Calculated properties

r2SCAN+rVV10 predicts that Rb2Hg3Te2 [C2/m, #12] has a hole mass (at 5° from a) of 0.62 m_e, a hole mass (along b) of 2.3 m_e and a hole mass (at 5° from the normal to the ab plane) of 6.8 m_e. r2SCAN+U+rVV10 gives TlBiCo2Cl8 [R-3, #148] a hole mass (in the ab plane) of 9.8 m_e and a hole mass (along c) of 16 m_e. r2SCAN+rVV10 gives C14H14F3NO3 [P-1] a hole mass (at 5° from a) of 4.3 m_e and a hole mass (at 11° from the normal to the ab plane) of 35 m_e. r2SCAN+rVV10 gives CH6O8P2Pu [P2_1/c, #14] a hole mass (at 17° from [101]) of 6.5 m_e, a hole mass (at 20° from a) of 32 m_e and a hole mass (along b) of 32 m_e. r2SCAN+U+rVV10 predicts that CsTiSnBr6 [C2, #5] has a hole mass (normal to the bc plane) of 3.4 m_e, a hole mass (along b) of 4.6 m_e and a hole mass (along c) of 43 m_e. r2SCAN+rVV10 gives C14H12O5 [P-1, #2] a hole mass (at 11° from [110]) of 1.6 m_e and a hole mass (at 11° from [1−10]) of 2.3 m_e. r2SCAN+U gives KCrF3 [I4/mcm] a hole mass (in the ab plane) of 4.1 m_e and a hole mass (along c) of 20 m_e. r2SCAN gives TlP5 [Pmc2_1, #26] a hole mass (along a) of 1.0 m_e, a hole mass (along b) of 1.3 m_e and a hole mass (along c) of 3.0 m_e. r2SCAN predicts that Ce2BeS4 [P2_1/m, #11] has a hole mass (at 5° from c) of 33 m_e. r2SCAN+rVV10 gives SrSnTe2 [P4/mmm, #123] a hole mass (in the ab plane) of 0.079 m_e and a hole mass (along c) of 0.11 m_e. r2SCAN+rVV10 predicts that C8H12Ag2N4O6S [C2/c, #15] has a hole mass (at 4° from a) of 2.2 m_e, a hole mass (along b) of 3.2 m_e and a hole mass (at 4° from the normal to the ab plane) of 7.0 m_e. r2SCAN+U gives AcNbVO6 [C2, #5] a hole mass (along [10−1]) of 3.4 m_e. r2SCAN gives Na2Ag2HfSe4 [C2/m, #12] a hole mass (along b) of 0.23 m_e, a hole mass (along a) of 1.2 m_e and a hole mass (normal to the ab plane) of 4.4 m_e. r2SCAN predicts that Na2Am(CO3)(PO4) [P21/m] has a hole mass (along b) of 2.0 m_e and a hole mass (along a) of 18 m_e. r2SCAN+U predicts that Ba2Co(OH)6 [P2_1/c, #14] has a hole mass (at 10° from the normal to the bc plane) of 7.9 m_e, a hole mass (along b) of 15 m_e and a hole mass (at 10° from c) of 20 m_e. r2SCAN gives Ba2PbThO6 [P2_1/c, #14] a hole mass (along b) of 0.76 m_e, a hole mass (along a) of 1.0 m_e and a hole mass (normal to the ab plane) of 2.8 m_e.